Task: estimate the DFT (r2SCAN) result for Pr2Te4O11 in C2/c.
Answer: mean phonon frequency (Pr) 141 cm-1, mean phonon frequency (Te) 182 cm-1 and mean phonon frequency (O) 403 cm-1

Q: What does DFT (r2SCAN) give for ferroelectric LiNbO3 in R3c?
A: The mean phonon frequency (Li) is 331 cm-1, the mean phonon frequency (Nb) is 250 cm-1 and the mean phonon frequency (O) is 431 cm-1.

Q: What does DFT (r2SCAN) give for YMoB4 in Pbam?
A: The mean phonon frequency (Y) is 190 cm-1, the mean phonon frequency (Mo) is 249 cm-1 and the mean phonon frequency (B) is 606 cm-1.

Task: estimate the DFT (r2SCAN) result for SrRuO3 in C2/m.
Answer: mean phonon frequency (Sr) 144 cm-1, mean phonon frequency (Ru) 274 cm-1 and mean phonon frequency (O) 449 cm-1

Task: estimate the r2SCAN+rVV10 result for LaScSe3 in Pnma.
Answer: mean phonon frequency 143 cm-1, Debye temperature of the mean phonon frequency 274 K, widest phonon gap 12 cm-1, zero point energy 26.6 meV/atom and isochoric specific heat at 298 K 0.283 J/(g K)

Q: What does DFT (r2SCAN) give for RbSc(SeO3)2 in P6_3mc?
A: The mean phonon frequency (Rb) is 81 cm-1, the mean phonon frequency (Sc) is 275 cm-1, the mean phonon frequency (Se) is 261 cm-1 and the mean phonon frequency (O) is 408 cm-1.

Task: estimate the DFT (r2SCAN) result for GdPdP in P6_3/mmc.
Answer: mean phonon frequency (Gd) 96 cm-1, mean phonon frequency (Pd) 123 cm-1 and mean phonon frequency (P) 252 cm-1

Task: estimate the DFT (r2SCAN) result for Pb2OF2 in P4_2/nmc.
Answer: mean phonon frequency (Pb) 86 cm-1, mean phonon frequency (O) 361 cm-1 and mean phonon frequency (F) 179 cm-1

Q: What does DFT (r2SCAN) give for YAu2Si2 in I4/mmm?
A: The mean phonon frequency (Y) is 114 cm-1, the mean phonon frequency (Au) is 75 cm-1 and the mean phonon frequency (Si) is 290 cm-1.

Q: What does DFT (r2SCAN) give for Ba4PtTi2O10 in Cmce?
A: The mean phonon frequency (Ba) is 99 cm-1, the mean phonon frequency (Pt) is 188 cm-1, the mean phonon frequency (Ti) is 331 cm-1 and the mean phonon frequency (O) is 390 cm-1.

Q: What does DFT (r2SCAN) give for stannite Cu2CdSnSe4 in I-42m?
A: The mean phonon frequency is 133 cm-1, the Debye temperature of the mean phonon frequency is 254 K, the widest phonon gap is 19 cm-1, the zero point energy is 24.7 meV/atom and the isochoric specific heat at 298 K is 0.284 J/(g K).

Q: What does DFT (r2SCAN) give for Na2Ta4O11 in R-3c?
A: The mean phonon frequency (Na) is 141 cm-1, the mean phonon frequency (Ta) is 176 cm-1 and the mean phonon frequency (O) is 459 cm-1.

Task: estimate the r2SCAN+U result for V2F7 in C2/c.
Answer: mean phonon frequency (V) 334 cm-1 and mean phonon frequency (F) 305 cm-1

Task: estimate the r2SCAN+rVV10 result for PtO2(O2) in C2/m.
Answer: mean phonon frequency (Pt) 204 cm-1 and mean phonon frequency (O) 439 cm-1

Task: estimate the r2SCAN+U result for MnCr2F8 in I-42m.
Answer: mean phonon frequency (Mn) 182 cm-1, mean phonon frequency (Cr) 335 cm-1 and mean phonon frequency (F) 320 cm-1

Task: estimate the DFT (r2SCAN) result for Ba4AgAuO6 in Cmcm.
Answer: mean phonon frequency (Ag) 128 cm-1, mean phonon frequency (Ba) 103 cm-1, mean phonon frequency (Au) 145 cm-1 and mean phonon frequency (O) 331 cm-1

Q: What does r2SCAN+U give for MgNiF5 in P2_1/c?
A: The mean phonon frequency (Mg) is 306 cm-1, the mean phonon frequency (Ni) is 330 cm-1 and the mean phonon frequency (F) is 318 cm-1.

Task: estimate the r2SCAN+U result for gamma-MnO2 in C2/m.
Answer: mean phonon frequency (Mn) 340 cm-1 and mean phonon frequency (O) 501 cm-1

Q: What does DFT (r2SCAN) give for CaAsP2 in P-1?
A: The mean phonon frequency (Ca) is 161 cm-1, the mean phonon frequency (As) is 159 cm-1 and the mean phonon frequency (P) is 280 cm-1.

Q: What does r2SCAN+U give for MnSO3 in R-3?
A: The mean phonon frequency (Mn) is 173 cm-1, the mean phonon frequency (S) is 499 cm-1 and the mean phonon frequency (O) is 449 cm-1.

Task: estimate the DFT (r2SCAN) result for Ac3O4I in P4/mmm.
Answer: mean phonon frequency (Ac) 107 cm-1, mean phonon frequency (O) 346 cm-1 and mean phonon frequency (I) 57 cm-1

Q: What does DFT (r2SCAN) give for SbOF3 in P2_12_12_1?
A: The mean phonon frequency (Sb) is 239 cm-1, the mean phonon frequency (O) is 476 cm-1 and the mean phonon frequency (F) is 318 cm-1.

Task: estimate the DFT (r2SCAN) result for Ca3Zr2SnN6 in C2/m.
Answer: mean phonon frequency (Ca) 242 cm-1, mean phonon frequency (Zr) 190 cm-1, mean phonon frequency (Sn) 157 cm-1 and mean phonon frequency (N) 440 cm-1

Task: estimate the DFT (r2SCAN) result for FePS in Pmn2_1.
Answer: mean phonon frequency (Fe) 275 cm-1, mean phonon frequency (P) 337 cm-1 and mean phonon frequency (S) 337 cm-1

Task: estimate the r2SCAN+U result for Zn3Fe8GaO16 in Pm.
Answer: mean phonon frequency 349 cm-1, Debye temperature of the mean phonon frequency 670 K, widest phonon gap 0 cm-1, zero point energy 65.0 meV/atom and isochoric specific heat at 298 K 0.560 J/(g K)

Q: What does DFT (r2SCAN) give for CuV2O6 in P-1?
A: The mean phonon frequency (Cu) is 196 cm-1, the mean phonon frequency (V) is 389 cm-1 and the mean phonon frequency (O) is 448 cm-1.

Q: What does r2SCAN+rVV10 give for C6H14N4 in C2/c?
A: The mean phonon frequency (C) is 794 cm-1, the mean phonon frequency (H) is 1648 cm-1 and the mean phonon frequency (N) is 704 cm-1.

Task: estimate the DFT (r2SCAN) result for MnP-type FeAs.
Answer: mean phonon frequency (Fe) 213 cm-1 and mean phonon frequency (As) 189 cm-1

Q: What does r2SCAN+rVV10 give for KTbS2 in R-3m?
A: The mean phonon frequency (K) is 131 cm-1, the mean phonon frequency (Tb) is 109 cm-1 and the mean phonon frequency (S) is 224 cm-1.

Task: estimate the DFT (r2SCAN) result for Ca3CuRhO6 in C2/c.
Answer: mean phonon frequency 316 cm-1, Debye temperature of the mean phonon frequency 606 K, widest phonon gap 21 cm-1, zero point energy 58.8 meV/atom and isochoric specific heat at 298 K 0.580 J/(g K)

Q: What does DFT (r2SCAN) give for Ru2MnGe in Fm-3m?
A: The mean phonon frequency (Ru) is 171 cm-1, the mean phonon frequency (Mn) is 242 cm-1 and the mean phonon frequency (Ge) is 190 cm-1.

Task: estimate the DFT (r2SCAN) result for LiTlO2 in I41/amd.
Answer: mean phonon frequency (Li) 224 cm-1, mean phonon frequency (Tl) 113 cm-1 and mean phonon frequency (O) 305 cm-1